| compound | symmetry | system | functional | remark | calculated band gap [eV] | experiment |
|---|---|---|---|---|---|---|
| pyrochlore Lu2Mn2O7 | - | 4 GPa | HSE | - | 2.78 | - |
| Bi5InSr2 | I4/mmm | starting from orthorhombic Fmmm | GGA-PBEsol | - | 0.00 | - |
| magnesite (MgCO3) | R-3c | - | HSE06@PBE | - | 7.19 | - |
| AgAl2Ni | Fm-3m | - | HSE | - | 0.00 | - |
| Se6Ti2Zr | P-3m1 | uniaxial [1-100] strain of -3.6% | HSE06+D3(BJ) | - | 0.00 | - |
| Cd4Ge2O10 | Imm2 | - | HSE | - | 2.48 | - |
| beta-sodium azide | - | - | r²SCAN | - | 4.43 | - |
| BeTe2Zn (010) surface | Pna21 | film thickness 16.5 Å | HSE | - | 2.79 | - |
| schafarzikite-type zinc antimonite | - | - | r²SCAN | - | 3.03 | - |
| Mg2GeSe4 | Pnma | - | G0W0 with spin-orbit coupling | - | 2.96 | band gap 2.02 eV (orthorhombic, single crystal) |
| Ag2CaTe2 | P-3m1 | - | HSEsol | - | 1.78 | - |
| Cs2Sr3Br8 | C2/m | - | r2SCAN+rVV10 | - | 5.03 | - |
| Al2Te3 (aluminum telluride) | P21/c | - | G0W0 with spin-orbit coupling | - | 2.85 | Al2Te3 (phase not stated): band gap 2.5 eV |
| GaInZn | P4/nmm | - | HSE | - | 0.00 | - |
| Ca2O6SnZr | Pmm2 | lattice fixed to that of Pb2ZrSnO6 | HSE | - | 4.60 | - |
| Ba2INaO6 | Fm-3m | - | MN12-L | - | 3.07 | - |
| chalcopyrite magnesium germanium arsenide | - | - | HSE | - | 1.51 | - |
| GaN4Zr6 | Cmcm | - | HSE | - | 0.00 | - |
| F3KMnO3P | P21/c | - | r2SCAN+U | - | 1.65 | - |
| Cr4TiSe8 | P-3m1 | - | HSE | - | 0.00 | - |
| CrTa4Te4 | Pbam | - | HSE | - | 0.00 | - |
| Ti2PS2 | R-3m | sheet, 3 layers | HISS | - | 0.00 | - |
| AsLi2 | P-62c | - | r²SCAN | - | 0.00 | - |
| GaO9V3 | C2/c | - | r²SCAN | - | 2.81 | - |
| GeMo2 | I4/mcm | - | HSE | - | 0.00 | - |
| Au8Cu2Pd3 | P2/m | - | HSE | - | 0.00 | - |
| AlSiSr | Cmcm | - | HISS | - | 0.00 | AlSiSr (phase not stated): band gap 0 eV (a metal, no gap) |
| Cu2DyInO4 | P-3m1 | - | r²SCAN | 4f levels left out | 0.91 | - |
| HgMgS2 | Pna21 | - | HSE | - | 2.36 | - |
| Ir2Pt | P-3m1 | - | HSE | - | 0.00 | - |
| HfPtS3Se | Pm | sheet, 1 layer | r2SCAN+D3(BJ) | - | 1.11 | - |
| Ca2CdSe4Zn | Amm2 | - | LDA | - | 1.29 | - |